DFT results

Task: estimate the r2SCAN+rVV10 result for CdAtBr (space group P21/m).
Answer: hole effective mass along b 0.24 mₑ, valence-band hole effective mass at an angle of 10° to c 1.5 mₑ and hole effective mass m$_{h}$* at 10° from the (100) normal 8.9 mₑ